Computed values

monolayer HfS3 stacked on monolayer SnS
functional: r2SCAN+rVV10 with HSE06 band edges
remark: this method failed a lab check: barrier for holes
VBO (SnS − HfS3): 1.37 eV

monolayer SnSb2Te4 stacked on monolayer GeS
functional: r2SCAN+rVV10 with HSE06 band edges
remark: this method failed a lab check: barrier for holes
VBO (GeS − SnSb2Te4): -0.500 eV